Task: estimate the r2SCAN+U result for CoMnCrO4 (Imma).
Answer: E_hull 75 meV atom⁻¹ and D_calc 5.29 g/cm3

Q: What does r2SCAN+U give for Mg2V3O8 (C2/m)?
A: The E_hull is 55 meV atom⁻¹ and the D_calc is 3.98 g/cm3.

Q: What does r2SCAN+rVV10 give for TbYNBr3 (C2/m) (remark: 4f levels left out)?
A: The E_hull is 8 meV atom⁻¹ and the D_calc is 5.45 g/cm3.

Task: estimate the DFT-r2SCAN result for RbBe4P3 (P4/mmm).
Answer: E_hull 0.0 meV atom⁻¹, cohesive energy 3.73 eV/atom and D_calc 2.73 g/cm3

Task: estimate the r2SCAN+rVV10 result for orthorhombic RbHgNpTe3 (Cmcm).
Answer: E_hull 0.0 meV atom⁻¹, cohesive energy 3.36 eV/atom, D_calc 6.97 g/cm3 and DFT+SOC formation energy -0.996 eV/atom

Task: estimate the r2SCAN+rVV10 result for monoclinic Rb4I2BrCl (P2/m).
Answer: E_hull 13 meV atom⁻¹, cohesive energy 3.04 eV/atom, D_calc 3.45 g/cm3 and DFT+SOC formation energy -1.901 eV/atom

Task: estimate the r2SCAN+rVV10 result for monoclinic K3Sm2AcSe6 (C2/m) (remark: 4f levels left out).
Answer: E_hull 9 meV atom⁻¹, D_calc 4.98 g/cm3 and DFT+SOC formation energy -2.047 eV/atom

Q: What does DFT-r2SCAN give for rhombohedral AgHf2(PO4)3 (R-3c)?
A: The E_hull is 0.0 meV atom⁻¹, the cohesive energy is 6.11 eV/atom, the D_calc is 4.87 g/cm3 and the DFT+SOC formation energy is -2.778 eV/atom.

Task: estimate the r2SCAN+rVV10 result for triclinic C9H14N4NiS4 (P-1).
Answer: E_hull 224 meV atom⁻¹, cohesive energy 4.37 eV/atom and D_calc 1.82 g/cm3

Q: What does r2SCAN+rVV10 give for monoclinic K2CuAsCl6 (C2)?
A: The E_hull is 23 meV atom⁻¹, the cohesive energy is 3.09 eV/atom and the D_calc is 2.88 g/cm3.

Task: estimate the r2SCAN+U result for monoclinic SrLaMnRuO6 (Pc).
Answer: E_hull 0.0 meV atom⁻¹ and D_calc 6.30 g/cm3

Task: estimate the r2SCAN+U result for monoclinic BaCoFeCmO6 (Cm) (remark: One compound that might be among its lowest competing phases, Ba2Co3FeCm2O12 (structure by analogy, space group Amm2, with 20 atoms in its primitive cell), went uncalculated, so the energy above the hull may be too low).
Answer: E_hull 65 meV atom⁻¹

Task: estimate the DFT-r2SCAN result for tetragonal CeHgSbO (P4/nmm).
Answer: E_hull 133 meV atom⁻¹, cohesive energy 4.15 eV/atom, D_calc 8.71 g/cm3 and DFT+SOC formation energy -1.710 eV/atom

Task: estimate the r2SCAN+rVV10 result for NaAgTiCl6 (P312).
Answer: E_hull 31 meV atom⁻¹, cohesive energy 3.55 eV/atom and D_calc 3.00 g/cm3

Task: estimate the r2SCAN+U result for triclinic K2UCl4F2 (P-1).
Answer: E_hull 28 meV atom⁻¹ and D_calc 3.56 g/cm3

Task: estimate the r2SCAN+rVV10 result for monoclinic PbCdSn2Br8 (P2/m).
Answer: E_hull 57 meV atom⁻¹, cohesive energy 2.82 eV/atom, D_calc 4.97 g/cm3 and DFT+SOC formation energy -0.854 eV/atom

Task: estimate the r2SCAN+rVV10 result for brucite-type Cd(OH)2.
Answer: E_hull 0.0 meV atom⁻¹, cohesive energy 3.53 eV/atom and D_calc 5.01 g/cm3
Experimentally, Cd(OH)2 (P-3m1) has a density of 4.79 g/cm³ (given as specific gravity).

Task: estimate the r2SCAN+rVV10 result for orthorhombic AlSBr (Pca2_1).
Answer: E_hull 0.0 meV atom⁻¹, cohesive energy 4.03 eV/atom and D_calc 2.92 g/cm3

Q: What does DFT-r2SCAN give for monoclinic NH4Ho(SO4)2·H2O (P2_1/c) (remark: 4f levels left out)?
A: The E_hull is 0.0 meV atom⁻¹ and the D_calc is 3.46 g/cm3.

Q: What does DFT-r2SCAN give for BiGaSnO5 (C2/c)?
A: The E_hull is 61 meV atom⁻¹, the cohesive energy is 4.54 eV/atom, the D_calc is 7.44 g/cm3 and the DFT+SOC formation energy is -1.647 eV/atom.

Q: What does r2SCAN+U+rVV10 give for monoclinic CsAgCrCl6 (C2)?
A: The E_hull is 91 meV atom⁻¹ and the D_calc is 3.05 g/cm3.

Task: estimate the r2SCAN+U result for monoclinic Co3OF5 (P2_1).
Answer: E_hull 51 meV atom⁻¹ and D_calc 4.71 g/cm3

Task: estimate the r2SCAN+rVV10 result for Na2CeScSe4 (P2/m).
Answer: E_hull 31 meV atom⁻¹, cohesive energy 4.57 eV/atom and D_calc 4.53 g/cm3

Task: estimate the r2SCAN+rVV10 result for trigonal RbNaNpCl6 (P-31c).
Answer: E_hull 21 meV atom⁻¹, cohesive energy 3.88 eV/atom, D_calc 3.16 g/cm3 and DFT+SOC formation energy -2.240 eV/atom

Task: estimate the DFT-r2SCAN result for half-Heusler ZrRhSb.
Answer: E_hull 0.0 meV atom⁻¹, cohesive energy 5.70 eV/atom, D_calc 8.41 g/cm3 and DFT+SOC formation energy -1.134 eV/atom

Q: What does r2SCAN+rVV10 give for orthorhombic NaTl2MgBr5 (Cmc2_1)?
A: The E_hull is 59 meV atom⁻¹, the cohesive energy is 3.02 eV/atom, the D_calc is 5.18 g/cm3 and the DFT+SOC formation energy is -1.304 eV/atom.

Q: What does DFT-r2SCAN give for monoclinic PbZr3O7 (P2_1/m)?
A: The E_hull is 58 meV atom⁻¹, the cohesive energy is 6.85 eV/atom, the D_calc is 6.03 g/cm3 and the DFT+SOC formation energy is -3.204 eV/atom.

Task: estimate the r2SCAN+rVV10 result for monoclinic Zn2(O2)F4 (C2/m).
Answer: E_hull 71 meV atom⁻¹, cohesive energy 3.49 eV/atom and D_calc 3.94 g/cm3

Task: estimate the DFT-r2SCAN result for rhombohedral Rb5ErHfMo6O24 (R-3c) (remark: 4f levels left out).
Answer: E_hull 0.0 meV atom⁻¹ and D_calc 4.43 g/cm3

Task: estimate the r2SCAN+rVV10 result for trigonal TlYCdCl6 (P-31c).
Answer: E_hull 38 meV atom⁻¹, cohesive energy 3.70 eV/atom, D_calc 3.77 g/cm3 and DFT+SOC formation energy -1.914 eV/atom

Q: What does r2SCAN+U give for monoclinic Yb2Co3O8 (C2)?
A: The E_hull is 45 meV atom⁻¹, the D_calc is 7.72 g/cm3 and the DFT+SOC formation energy is -2.052 eV/atom.

Q: What does r2SCAN+rVV10 give for monoclinic C16H9NO6 (Pc)?
A: The E_hull is 335 meV atom⁻¹, the cohesive energy is 5.43 eV/atom and the D_calc is 1.65 g/cm3.